Calculated properties

r2SCAN+D3(BJ) run on calcium metagermanate perovskite (space group Pnma), uniaxial [001] strain of +1% finished: lowest optical phonon frequency at Γ (imaginary shown as negative) = 149.4 1/cm, mean electronic dielectric constant ε∞ = 4.060, directionally averaged long-wavelength refractive index = 2.015
DFT-HSE06 run on a-HfO₂, Ru interstitial, site-to-site average (remark: this method failed its lab check; a learned potential made the glass) finished: donor level (+/0) above Ev = 3.53 eV, donor ionization energy (+/0) = 2.09 eV, transition level (2+/0) above Ev = 3.37 eV, transition level (2+/0) below Ec = 2.24 eV
Boltzmann equation in r2SCAN+U run on monoclinic sodium cuprate(III) (space group C2/m), temperature: 300 finished: r2SCAN+U BTE lattice thermal conductivity κ_lat at 300 K, averaged over x, y and z = 18.97 W/mK, smallest principal value of the r2SCAN+U lattice thermal conductivity tensor at 300 K = 5.63 W/mK, maximum-to-minimum directional phonon thermal conductivity ratio at 300 K from r²SCAN+U = 7.3, mean phonon Γ/ω (r2SCAN+U, 300 K) = 1.8 %, proportion of κ_lat due to intermode phonon tunnelling at 300 K (Boltzmann transport, r²SCAN+U) = 1.17 %
DFT-r2SCAN run on rhombohedral O12 Sn1 Ta1 V3 (space group R3c) (remark: signs depend on the cell's orientation) finished: electronic contribution to the Pockels coefficient r33 = 0.72 pm/V, electronic contribution to the Pockels coefficient r51 = 0.33 pm/V, electronic contribution to the Pockels coefficient r13 = 0.31 pm/V, electronic contribution to the Pockels coefficient r22 = -0.09 pm/V
r2SCAN+rVV10 run on rhombohedral Be2 Cl8 K1 Pu1 (space group R3̄) finished: net magnetization = 0.42 μB/atom
r2SCAN with HSE06 band edges run on Ti3Pd5 on F-terminated diamond(110) (remark: this method failed its lab check) finished: Ec − EF at the interface = 0.99 eV, EF − Ev at the interface = 4.31 eV
DFT-r2SCAN run on monoclinic Ag3 Ga7 Zn1 (space group C2/m) finished: hyperbolic spectral bandwidth Δ(ħω) = 0.00 eV, absorptive part ε2 of the interband dielectric function averaged from 800 to 2500 nm = 73
DD-RSH-CAM run on orthorhombic N2 O3 Ti3 (space group Cmcm), H interstitial finished: donor level (+/0) above Ev = 3.23 eV, donor ionization energy (+/0) = 0.01 eV